Simulation summary

[r²SCAN+rVV10 shifted to the HSE06 gap] SnInF3 [Cmcm]: calculated absorption onset relative to the band gap = 0.22 eV, lowest photon energy with direct absorption coefficient α_dir ≥ 10 μm⁻¹ = 2.81 eV, α_dir(589 nm) = 0.00 per μm, ideal PCE at 0.5 μm absorber thickness (direct transitions only) = 10.9 %
[r²SCAN+rVV10 shifted to the HSE06 gap] TlAuS [Pmma]: calculated absorption onset relative to the band gap = 1.03 eV, lowest photon energy with direct absorption coefficient α_dir ≥ 10 μm⁻¹ = 2.02 eV, α_dir(589 nm) = 12 per μm, ideal PCE at 0.5 μm absorber thickness (direct transitions only) = 0.9 %
[r²SCAN shifted to the HSE06 gap] CuCa2NSe [P4/mmm]: calculated absorption onset relative to the band gap = 0.85 eV, lowest photon energy with direct absorption coefficient α_dir ≥ 10 μm⁻¹ = 2.88 eV, α_dir(589 nm) = 0.00 per μm, ideal PCE at 0.5 μm absorber thickness (direct transitions only) = 9.0 %
[r²SCAN+rVV10 shifted to the HSE06 gap] KCuCl4 [P21/c]: calculated absorption onset relative to the band gap = 0.07 eV, lowest photon energy with direct absorption coefficient α_dir ≥ 10 μm⁻¹ = 2.12 eV, α_dir(589 nm) = 8.1 per μm, ideal PCE at 0.5 μm absorber thickness (direct transitions only) = 21.9 %
[r²SCAN shifted to the HSE06 gap] CdCa3ON2 [P4/mmm]: calculated absorption onset relative to the band gap = 1.55 eV, lowest photon energy with direct absorption coefficient α_dir ≥ 10 μm⁻¹ = 2.92 eV, α_dir(589 nm) = 0.29 per μm, ideal PCE at 0.5 μm absorber thickness (direct transitions only) = 3.7 %
[r²SCAN shifted to the HSE06 gap] ScCuSrSe2S [Cmcm]: calculated absorption onset relative to the band gap = 0.47 eV, lowest photon energy with direct absorption coefficient α_dir ≥ 10 μm⁻¹ = 3.00 eV, α_dir(589 nm) = 1.1 per μm, ideal PCE at 0.5 μm absorber thickness (direct transitions only) = 14.2 %
[r²SCAN+rVV10 shifted to the HSE06 gap] Sr2Mg2Sb3 [C2/m]: calculated absorption onset relative to the band gap = 0.49 eV, lowest photon energy with direct absorption coefficient α_dir ≥ 10 μm⁻¹ = 1.90 eV, α_dir(589 nm) = 11 per μm, ideal PCE at 0.5 μm absorber thickness (direct transitions only) = 19.4 %
[r²SCAN+rVV10 shifted to the HSE06 gap] CeLiNaBr6 [P-31c]: calculated absorption onset relative to the band gap = 0.16 eV, lowest photon energy with direct absorption coefficient α_dir ≥ 10 μm⁻¹ = 2.77 eV, α_dir(589 nm) = 0.00 per μm, ideal PCE at 0.5 μm absorber thickness (direct transitions only) = 8.9 %
[r²SCAN+rVV10 shifted to the HSE06 gap] AgHgCl [Pmn21]: calculated absorption onset relative to the band gap = 0.41 eV, lowest photon energy with direct absorption coefficient α_dir ≥ 10 μm⁻¹ = 1.17 eV, α_dir(589 nm) = 45 per μm, ideal PCE at 0.5 μm absorber thickness (direct transitions only) = 4.6 %
[r²SCAN shifted to the HSE06 gap] KRb2F6 [Pm]: calculated absorption onset relative to the band gap = 0.04 eV, lowest photon energy with direct absorption coefficient α_dir ≥ 10 μm⁻¹ = 4.01 eV, α_dir(589 nm) = 0.00 per μm, ideal PCE at 0.5 μm absorber thickness (direct transitions only) = 0.0 %
[r²SCAN+rVV10 shifted to the HSE06 gap] Bi4GeS7 [P-3m1]: calculated absorption onset relative to the band gap = 0.46 eV, lowest photon energy with direct absorption coefficient α_dir ≥ 10 μm⁻¹ = 2.06 eV, α_dir(589 nm) = 13 per μm, ideal PCE at 0.5 μm absorber thickness (direct transitions only) = 22.6 %
[r²SCAN shifted to the HSE06 gap] CoPS [Pbca]: calculated absorption onset relative to the band gap = 0.30 eV, lowest photon energy with direct absorption coefficient α_dir ≥ 10 μm⁻¹ = 2.46 eV, α_dir(589 nm) = 0.00 per μm, ideal PCE at 0.5 μm absorber thickness (direct transitions only) = 15.5 %
[r²SCAN+rVV10 shifted to the HSE06 gap] HgAg2Rb2Cl6 [R-3m]: calculated absorption onset relative to the band gap = 0.33 eV, lowest photon energy with direct absorption coefficient α_dir ≥ 10 μm⁻¹ = 3.93 eV, α_dir(589 nm) = 0.00 per μm, ideal PCE at 0.5 μm absorber thickness (direct transitions only) = 9.4 %
[r²SCAN+rVV10 shifted to the HSE06 gap] TaK3Po3Se [R3m]: calculated absorption onset relative to the band gap = 0.03 eV, lowest photon energy with direct absorption coefficient α_dir ≥ 10 μm⁻¹ = 2.16 eV, α_dir(589 nm) = 7.9 per μm, ideal PCE at 0.5 μm absorber thickness (direct transitions only) = 28.8 %
[r²SCAN+U shifted to the HSE06 gap] Magnéli phase Ti5O9: calculated absorption onset relative to the band gap = 0.02 eV, lowest photon energy with direct absorption coefficient α_dir ≥ 10 μm⁻¹ = 1.47 eV, ideal PCE at 0.5 μm absorber thickness (direct transitions only) = 32.6 %
[r²SCAN+rVV10 shifted to the HSE06 gap] 2H-TaS2 [P6_3/mmc]: calculated absorption onset relative to the band gap = 0.02 eV, α_dir(589 nm) = 12 per μm, ideal PCE at 0.5 μm absorber thickness (direct transitions only) = 12.3 %